r2SCAN predicts that Sc₃MgZn₈ [P3m1, No. 156] has an average Sc Bader charge of 1.45 e, an average Mg Bader charge of 1.53 e and an average Zn Bader charge of -0.73 e.

r2SCAN predicts that Ni₃Cu₂Al [P-3m1, No. 164] has an average Ni Bader charge of -0.57 e, an average Cu Bader charge of -0.13 e and an average Al Bader charge of 1.97 e.

r²SCAN+U+rVV10 gives Tl2InVCl6 [P-1] an average Tl Bader charge of 0.77 e, an average In Bader charge of 0.84 e, an average V Bader charge of 1.77 e and an average Cl Bader charge of -0.69 e.

r2SCAN predicts that IrPd₃Al₄ [R3, No. 146] has an average Ir Bader charge of -3.05 e, an average Pd Bader charge of -1.61 e and an average Al Bader charge of 1.97 e.

r²SCAN+rVV10 predicts that Y₈SnBi₃Te₄ [R-3m, No. 166] has an average Y Bader charge of 1.68 e, an average Sn Bader charge of -2.06 e, an average Bi Bader charge of -1.78 e and an average Te Bader charge of -1.52 e.

r²SCAN+rVV10 predicts that CsAcZnSe₃ [Cmcm, No. 63] has an average Cs Bader charge of 0.81 e, an average Zn Bader charge of 0.72 e, an average Ac Bader charge of 2.00 e and an average Se Bader charge of -1.18 e.

r²SCAN+U gives CuFeIrO₆ [C2/c, No. 15] an average Cu Bader charge of 1.34 e, an average Fe Bader charge of 1.96 e, an average Ir Bader charge of 2.25 e and an average O Bader charge of -0.93 e.

r²SCAN+rVV10 gives C₁₁H₁₉Cl₄N₃O₂Sn [P-1, No. 2] an average N Bader charge of -1.23 e, an average H Bader charge of 0.08 e, an average Sn Bader charge of 2.25 e, an average C Bader charge of 0.44 e, an average O Bader charge of -1.23 e and an average Cl Bader charge of -0.62 e.

r2SCAN gives PbGa2O4 [Ama2] an average Pb Bader charge of 1.41 e, an average Ga Bader charge of 1.93 e and an average O Bader charge of -1.32 e.

r2SCAN gives IrCu₂Zn₆ [P-3m1, No. 164] an average Ir Bader charge of -1.02 e, an average Cu Bader charge of -0.03 e and an average Zn Bader charge of 0.18 e.

r²SCAN+U predicts that Yb2Co3O8 [C2] has an average Yb Bader charge of 2.18 e, an average Co Bader charge of 1.57 e and an average O Bader charge of -1.13 e.

r2SCAN predicts that La4RuPd2 [C2/m] has an average La Bader charge of 1.16 e, an average Ru Bader charge of -1.70 e and an average Pd Bader charge of -1.48 e.

r²SCAN+U gives CsK2Mn3(P2O7)2Cl [P2/c] an average Cs Bader charge of 0.90 e, an average K Bader charge of 0.88 e, an average Mn Bader charge of 1.59 e, an average P Bader charge of 3.86 e, an average O Bader charge of -1.58 e and an average Cl Bader charge of -0.81 e.

r2SCAN predicts that Pa2U2Se7 [Imm2] has an average Pa Bader charge of 2.07 e, an average U Bader charge of 1.81 e and an average Se Bader charge of -1.11 e.

r²SCAN+U gives Ce₄WO₁₀ [I4/m, No. 87] an average Ce Bader charge of 2.42 e, an average W Bader charge of 2.53 e and an average O Bader charge of -1.22 e.

r²SCAN+rVV10 gives Fr₂LiTaS₄ [Fddd, No. 70] an average Fr Bader charge of 0.84 e, an average Li Bader charge of 0.87 e, an average Ta Bader charge of 2.04 e and an average S Bader charge of -1.15 e.

r2SCAN gives CaAgAu2 [P4/mmm] an average Ca Bader charge of 1.41 e, an average Ag Bader charge of 0.12 e and an average Au Bader charge of -0.77 e.

r2SCAN gives Nb₃NiSi₃ [C2/m, No. 12] an average Nb Bader charge of 0.99 e, an average Ni Bader charge of -0.95 e and an average Si Bader charge of -0.68 e.

r2SCAN predicts that MnAuSn [F-43m, No. 216] has an average Mn Bader charge of 0.92 e, an average Au Bader charge of -1.34 e and an average Sn Bader charge of 0.42 e.

r2SCAN gives Ti5Ga2Sb [I4/mcm] an average Ti Bader charge of 0.98 e, an average Ga Bader charge of -1.52 e and an average Sb Bader charge of -1.86 e.

r2SCAN gives ZrCoRuSn [F-43m, No. 216] an average Zr Bader charge of 1.52 e, an average Co Bader charge of -0.36 e, an average Ru Bader charge of -1.25 e and an average Sn Bader charge of 0.08 e.

r2SCAN gives Sc₈MnGa₂ [Immm, No. 71] an average Sc Bader charge of 1.03 e, an average Mn Bader charge of -2.83 e and an average Ga Bader charge of -2.69 e.

r²SCAN+U predicts that Sr2FeO3F [P4/nmm] has an average Sr Bader charge of 1.62 e, an average Fe Bader charge of 1.81 e, an average O Bader charge of -1.39 e and an average F Bader charge of -0.88 e.

r2SCAN predicts that LaHfRh2 [P4/mmm] has an average La Bader charge of 1.20 e, an average Hf Bader charge of 1.67 e and an average Rh Bader charge of -1.43 e.